First-principles data

| Compound | Space group | Case | Functional | Remark | Result |
|---|---|---|---|---|---|
| Hf3Zn2Al4 | C2/m | - | r2SCAN meta-GGA | - | K0 123 GPa |
| Ag1 Au1 In5 Pd5 | #8 | - | r2SCAN meta-GGA | - | lattice parameter along the a axis 9.640 Å; unit cell dimension b 5.644 Å; c-axis lattice parameter 9.070 Å; density 9.496 g/cm³; mean nearest-neighbour (NN) spacing 2.756 Å; interaxial angle β in the conventional cell 90.62 ° |
| As4 Hf2 Ni1 Pd3 Ti1 | #6 | - | r2SCAN meta-GGA | - | Hf-5d N(EF) per eV per Hf atom 0.14; Ti-3d N(EF) per eV per Ti atom 0.38; Ni-3d N(EF) per eV per Ni atom 0.14; Pd-4d N(EF) per eV per Pd atom 0.052; As-4s N(EF) per eV per As atom 0.003; As-4p N(EF) per eV per As atom 0.059 |
| Bi1 In1 O4 | #65 | under biaxial strain of -1.5% in the (001) plane | HSE06 hybrid DFT | - | calculated band gap Eg 1.05 eV |
| La1 Sc1 Si1 Zr1 | #38 | periodic 1/1 multilayer | r2SCAN+D3(BJ) | - | DOS within ~0.4 eV of EF 1.129 states/eV per atom |
| Ca2 Co1 Ir1 O6 | #2 | - | r2SCAN+U | - | average partial charge on calcium by Bader partitioning 1.62 e; average partial charge on cobalt by Bader partitioning 1.48 e; average partial charge on iridium by Bader partitioning 2.24 e; average partial charge on oxygen by Bader partitioning -1.16 e |
| Al9Si2O16(BO3) | Cm | - | r2SCAN meta-GGA | - | powder SHG coefficient 0.14 pm/V; d_max for E(2ω) ∥ E(ω) 0.21 pm/V; Miller δ 0.030 pm/V |
| Sr6Mn5O15 | R32 | - | r2SCAN+U | - | n(Mn 3d) per atom summed over filled states 4.9; centre of gravity of the occupied Mn 3d states with respect to the top of the valence band -4.30 eV; n(O 2p) per atom summed over filled states 5.1; centre of gravity of the occupied O 2p states with respect to the top of the valence band -3.33 eV |
| F8 Mo2 Zn1 | #2 | temperature: 300 | r2SCAN+U | without scattering by spins | largest eigenvalue of κ_lat (r2SCAN+U, phonon BTE, T = 300 K) 3.87 W m-1 K-1; directionally averaged isotopically pure lattice thermal conductivity κ_lat at room temperature from the Boltzmann transport equation with r²SCAN+U 3.17 W m-1 K-1; a-axis lattice thermal conductivity κ_lat at room temperature (r2SCAN+U, phonon BTE) 3.68 W m-1 K-1; lattice thermal conductivity along the b axis at room temperature (BTE, r2SCAN+U) 3.23 W m-1 K-1; r²SCAN+U Boltzmann transport lattice thermal conductivity κ_lat along [001] at room temperature 2.51 W m-1 K-1 |
| Ce2 Li3 Sc1 Se6 | #12 | - | r2SCAN meta-GGA | - | E above hull 18 meV atom⁻¹; cohesive energy of the solid 4.54 eV per atom; density 4.73 g/cm³ |
| Cu2InGaTe4 | I-4 | electrons | r2SCAN + SOC | The undoped crystal's own electrons and holes change the coefficient by 10 μV/K or more up to 10¹⁸ per cm³ at 900 K, and the second set's often at heavier doping and lower temperature too. Those values hang on the gap, and on giving electrons and holes the same relaxation time. r2SCAN usually makes a gap too narrow. HSE06 gives these bands a gap of 1.00 eV | Seebeck coefficient α for a doping density of 1e+18/cm³ at 600 K -326 uV/K; Seebeck coefficient α for a doping density of 1e+19/cm³ at 600 K -204 uV/K; Seebeck coefficient α for a doping density of 1e+20/cm³ at 600 K -144 uV/K |
| antifluorite Rh2P(100)/cubic NaCl(100) interface, fit 2 | - | - | r2SCAN+rVV10 | - | shortest nearest-neighbour distance across the interface 2.56 Å; dipole potential step across the interface 2.03 eV |